DFT results

| formula | symmetry | method | result |
|---|---|---|---|
| Pa2Se4Cl | Ima2 | r2SCAN+rVV10 | DOS at the Fermi level (SOC included) 0.48 per eV per atom |
| Ag3Sc2SnSe6 | C2/m | r²SCAN | DOS at the Fermi level (SOC included) 0.18 per eV per atom |
| Sr2CoOsO6 | I4/m | r²SCAN | DOS at the Fermi level (SOC included) 0.20 per eV per atom |
| ZrAl3-type Pd3Tl | - | r²SCAN | DOS at the Fermi level (SOC included) 0.20 per eV per atom |
| La3Mg3IrPd2 | P-62m | r²SCAN | DOS at the Fermi level (SOC included) 0.67 per eV per atom |
| Ba3Ca2Au4 | C2/m | r²SCAN | DOS at the Fermi level (SOC included) 0.79 per eV per atom |
| MgIr2Ge | Cmcm | r²SCAN | DOS at the Fermi level (SOC included) 0.62 per eV per atom |
| W2Fe21P6 | Fm-3m | r²SCAN | DOS at the Fermi level (SOC included) 0.61 per eV per atom; E_coh with spin-orbit coupling 4.69 eV atom⁻¹ |
| PbY2I2 | P-3m1 | r2SCAN+rVV10 | DOS at the Fermi level (SOC included) 0.09 per eV per atom |
| Cs2BaInBi2 | Pmc2_1 | r2SCAN+rVV10 | DOS at the Fermi level (SOC included) 0.21 per eV per atom |
| Sc2Pd2Au | P4/mbm | r²SCAN | DOS at the Fermi level (SOC included) 0.65 per eV per atom |
| RhAuBi2 | P-3m1 | r²SCAN | DOS at the Fermi level (SOC included) 0.56 per eV per atom |